Simulation summary

tetragonal HfPt₇ (I4/mmm) was studied in DFT-PBEsol, where its unit cell volume equals 247.2 Å³ and its number of formula units Z equals 2.
Within DFT-PBE, trigonal CHf₂MoN₂ (P-3m1) is found to have a unit cell volume of 68.55 Å³ and a number of formula units Z of 1.
Within MACE-MPA-0 (machine-learned potential), BaLaMnRuO6 (I-4) is found to have a unit cell volume of 268.3 Å³ and a number of formula units Z of 2.
Within DFT-PBE, Er4PrNi3Al12 (R-3m) is found to have a unit cell volume (hexagonal axes) of 1123 Å³ and a number of formula units Z of 3.